{"compound": "Cd2Al2S2Se3", "space_group": "No. 164", "method": "HSE06+D3", "cell volume V (9 atoms) [Å³]": 210.0}
{"compound": "AgZn3ScSe5", "space_group": "No. 156", "method": "r²SCAN+rVV10", "unit cell volume (80 atoms) [Å³]": 1770}
{"compound": "CsCl-type RuGa", "method": "HSEsol", "unit-cell volume [Å³]": 26.20, "number of atoms in the cell": 2, "volume per atom [Å³]": 13.10}
{"compound": "trivanadium heptaoxide", "space_group": "No. 11", "method": "r²SCAN+rVV10", "cell volume [Å³]": 245.0, "number of formula units Z": 2}
{"compound": "Cs2TlAl3F12", "space_group": "R-3m", "method": "r2SCAN meta-GGA", "cell volume V (hexagonal axes, Z = 3) [Å³]": 829.4}
{"compound": "SnGe3Te4", "space_group": "No. 221", "method": "r²SCAN+rVV10", "unit cell volume [Å³]": 221.0, "number of atoms in the cell": 8, "volume per atom [Å³]": 27.62}
{"compound": "InBiSb2Se2Te4", "space_group": "No. 6", "method": "rVV10", "cell volume [Å³]": 320.4, "number of atoms in the cell": 10, "volume per atom [Å³]": 32.04}
{"compound": "Ga2BiAs", "space_group": "No. 122", "method": "r2SCAN meta-GGA", "cell volume (Z = 4) [Å³]": 431.8}
{"compound": "ScAl3O6", "space_group": "No. 148", "method": "DFT-LDA", "volume of the unit cell (hexagonal axes, 30 atoms) [Å³]": 286.1, "volume per atom [Å³]": 9.537}
{"compound": "CsMg2SbH2", "space_group": "P-3m1", "method": "r²SCAN+rVV10", "unit cell volume (6 atoms) [Å³]": 159.2}
{"compound": "NbAu7", "space_group": "No. 225", "method": "SCAN+rVV10", "unit cell volume [Å³]": 545.9, "number of atoms in the cell": 32}
{"compound": "TiPtNiHg", "space_group": "No. 119", "method": "r2SCAN meta-GGA", "unit-cell volume (Z = 2) [Å³]": 121.9}
{"compound": "ZrRhPdCo", "space_group": "Pmmm", "method": "PET-OMat-S (machine-learned potential)", "unit-cell volume (4 atoms) [Å³]": 60.41}
{"compound": "bcc elemental ruthenium", "method": "GGA-PBEsol", "volume of the unit cell (2 atoms) [Å³]": 27.49}
{"compound": "LiIrS2", "space_group": "P-3m1", "method": "DFT-LDA", "unit-cell volume (4 atoms) [Å³]": 60.33}
{"compound": "Cu2IrZn", "space_group": "No. 123", "method": "HSE06 hybrid DFT", "unit cell volume (4 atoms) [Å³]": 51.38}
{"compound": "Ta3CuAu2Zn6", "space_group": "No. 65", "method": "r2SCAN meta-GGA", "unit-cell volume [Å³]": 365.0, "number of formula units Z": 2}
{"compound": "CrMoO3", "space_group": "No. 167", "method": "PET-OMat-S (machine-learned potential)", "conventional cell volume (hexagonal axes) [Å³]": 357.5, "number of formula units Z": 6, "volume per atom [Å³]": 11.92}
{"compound": "KNa2AgO2", "space_group": "No. 139", "method": "MS0", "unit cell volume [Å³]": 209.1, "number of atoms in the cell": 12, "volume per atom [Å³]": 17.42}
{"compound": "NaTl2VSe4", "space_group": "I-42m", "method": "r²SCAN+rVV10", "unit cell volume [Å³]": 463.0, "number of atoms in the cell": 16}
{"compound": "WMoO6", "space_group": "No. 99", "method": "GGA-PBEsol", "unit cell volume [Å³]": 111.8, "number of atoms in the cell": 8}
{"compound": "YAgOSe", "space_group": "No. 129", "method": "MS-PBEl", "unit cell volume (Z = 2) [Å³]": 147.3}
{"compound": "MgNiPt2", "space_group": "No. 139", "method": "r2SCAN meta-GGA", "unit cell volume (8 atoms) [Å³]": 113.9}
{"compound": "BiSeO", "space_group": "No. 139", "method": "r2SCAN meta-GGA", "unit-cell volume [Å³]": 247.9, "number of atoms in the cell": 12, "volume per atom [Å³]": 20.66}